{"formula": "cubic YScMgGa", "sg": "F-43m, no. 216", "xc": "r²SCAN", "atomic volume [A^3/atom]": 22}